First-principles data

| Compound | Symmetry | System | Method | Bulk modulus B [GPa] |
|---|---|---|---|---|
| orthorhombic Ti₂TaWMo₂Co₂ | Pmm2 | superlattice, 1/1 stacking | MACE-MPA-0 (machine-learned potential) | 194 |